Computed values

KCuSe2 [Pnma] | r2SCAN with spin-orbit coupling | separation of the Weyl points nearest the Fermi level by r2SCAN 0.00 Å⁻¹